Computed values

formula & space group & theory & remark & result \\
\hline
triclinic MnGeF$_6$ & P$\bar{1}$ & r²SCAN & - & total spin moment 0.00 μB per formula unit \\
rhombohedral bismuth scandate (BiScO$_3$) & R3c & HSE & - & total magnetic moment 0.00 μB/formula unit \\
tetragonal AlMnSi & P4/nmm & r²SCAN & - & total magnetic moment per formula unit 0.00 μB \\
cubic aluminum phosphate (AlPO$_4$) & P$\bar{4}$3m & r²SCAN & - & net moment 0.00 μB per formula unit \\
CsTlRuF6 & F-43m & SOGGA11 & another spin order may be lower & net magnetic moment 2.00 μB per formula unit \\
AuBe5-type Ni$_5$Zr & F$\bar{4}$3m & HSE & - & net magnetic moment 2.04 μB/formula unit \\
MnFe2B4 & Immm & r²SCAN & - & total magnetic moment per formula unit 0.00 μB \\
kagome-staircase nickel orthovanadate & - & GGA-PBEsol & - & total spin moment per formula unit 6.00 μB \\
hexagonal IrThP & P6$_3$/mmc & r²SCAN & - & net moment 0.00 μB/formula unit \\
Hf2Zr2Os2PdPtSb4 & C2 & r²SCAN & - & net magnetic moment 0.00 μB/formula unit \\
orthorhombic zirconia (ZrO$_2$) & Pnma & r²SCAN & - & magnetic moment 0.00 μB per formula unit \\
monoclinic ULi$_5$O$_6$ & C2/m & r²SCAN & - & total spin moment 0.99 μB/formula unit \\
BaSrZr2O6 & I4mm & r2SCAN+rVV10 & - & net moment 0.00 μB/formula unit \\
SrCaAuSb & P4/nmm & r2SCANh & - & total spin moment per formula unit 0.00 μB \\
trigonal W$_4$Ti$_{13}$N$_{19}$ & P$\bar{3}$m1 & r²SCAN & - & net magnetic moment 0.00 μB per formula unit \\
NaWN2 & R-3m & rev-vdW-DF2 & - & net magnetic moment 0.00 μB/formula unit \\